Within DFT (r2SCAN), orthorhombic ThCo (Cmcm) is found to have a Vzz at the Th nucleus of -22.6 ×10²¹ V/m², a ηQ(Th) of 0.02, a magnitude of CQ(Th) of 1701 MHz, a highest Th NQR frequency of 510 MHz, a Vzz at the Co nucleus of -4.36 ×10²¹ V/m² and a ηQ(Co) of 0.57.